DFT-r2SCAN predicts that NbMnP$_{2}$ [Pnma, #62] has a density of states at the Fermi level of 0.29 per eV per atom. r2SCAN+rVV10 predicts that BaCuSb2Te4 [Cmcm] has a density of states at the Fermi level of 0.19 per eV per atom. DFT-r2SCAN predicts that Co$_{6}$Ge$_{2}$Si [Amm2, #38] has a density of states at the Fermi level of 0.44 per eV per atom. DFT-r2SCAN gives Sc$_{3}$AgAl$_{3}$Si$_{2}$ [P$\bar{6}$2m, #189] a density of states at the Fermi level of 0.55 per eV per atom. r2SCAN+rVV10 gives In$_{3}$Te$_{4}$ [C2/m, #12] a density of states at the Fermi level of 0.23 per eV per atom. DFT-r2SCAN predicts that Pt$_{2}$CuSn [I4/mmm, #139] has a density of states at the Fermi level of 0.25 per eV per atom. r2SCAN+rVV10 predicts that AuH$_{3}$SI$_{3}$ [Pc, #7] has a density of states at the Fermi level of 0.068 per eV per atom. DFT-r2SCAN predicts that La$_{2}$Cu$_{4}$Al$_{5}$ [Fmmm, #69] has a density of states at the Fermi level of 0.34 per eV per atom. DFT-r2SCAN predicts that Y$_{2}$Au$_{2}$In [P4/mbm, #127] has a density of states at the Fermi level of 0.63 per eV per atom. DFT-r2SCAN gives Pd$_{3}$AuAl$_{4}$ [R3, #146] a density of states at the Fermi level of 0.19 per eV per atom. DFT-r2SCAN predicts that VCr14Mn [Cmmm] has a density of states at the Fermi level of 0.17 per eV per atom. DFT-r2SCAN gives YPtGe2 [Immm] a density of states at the Fermi level of 0.27 per eV per atom. r2SCAN+rVV10 predicts that La$_{6}$As$_{3}$TeS$_{2}$ [C2/m, #12] has a density of states at the Fermi level of 0.39 per eV per atom. DFT-r2SCAN predicts that LiCe$_{3}$Pa$_{3}$S$_{8}$ [R$\bar{3}$m, #166] has a density of states at the Fermi level of 0.36 per eV per atom. r2SCAN+rVV10 gives BaSr2InN [P4/mmm] a density of states at the Fermi level of 0.46 per eV per atom. DFT-r2SCAN gives SmAg2Ge2 [I4/mmm] a density of states at the Fermi level of 0.20 per eV per atom. DFT-r2SCAN gives PrMgNi4H4 [Pmn21] a density of states at the Fermi level of 0.20 per eV per atom. DFT-r2SCAN gives Pd$_{4}$BiAs$_{3}$ [Imm2, #44] a density of states at the Fermi level of 0.42 per eV per atom. DFT-r2SCAN predicts that ScCoIrSi$_{2}$ [I$\bar{4}$m2, #119] has a density of states at the Fermi level of 0.43 per eV per atom. r2SCAN+U gives NiGeAsO$_{6}$ [P$\bar{3}$1c, #163] a density of states at the Fermi level of 0.30 per eV per atom. DFT-r2SCAN predicts that La3MgPd2 [P4/mmm] has a density of states at the Fermi level of 0.85 per eV per atom. DFT-r2SCAN gives YPt$_{2}$Al$_{2}$ [P4/nmm, #129] a density of states at the Fermi level of 0.58 per eV per atom. DFT-r2SCAN gives TiCrPd$_{14}$ [P4/mmm, #123] a density of states at the Fermi level of 1.12 per eV per atom. DFT-r2SCAN predicts that CaLa2Sc2In5 [P4/mbm] has a density of states at the Fermi level of 0.68 per eV per atom. DFT-r2SCAN gives Ta$_{2}$Cr$_{4}$Ge$_{3}$C$_{3}$ [C2/c, #15] a density of states at the Fermi level of 0.55 per eV per atom. DFT-r2SCAN gives Pt$_{2}$GaSn [P2$_{1}$/m, #11] a density of states at the Fermi level of 0.31 per eV per atom. DFT-r2SCAN gives Mn3Rh3Se8 [R-3m] a density of states at the Fermi level of 0.22 per eV per atom. DFT-r2SCAN gives MnFe$_{2}$Rh$_{3}$ [P4/mmm, #123] a density of states at the Fermi level of 0.22 per eV per atom. DFT-r2SCAN gives SmNi2B2 [C2/c] a density of states at the Fermi level of 0.44 per eV per atom. DFT-r2SCAN gives Pt3Al [P4/mbm] a density of states at the Fermi level of 0.51 per eV per atom. DFT-r2SCAN gives V$_{2}$RhPd$_{2}$ [I4/mmm, #139] a density of states at the Fermi level of 0.56 per eV per atom. DFT-r2SCAN gives Ca$_{2}$Ni$_{9}$Ga [Cmmm, #65] a density of states at the Fermi level of 0.73 per eV per atom.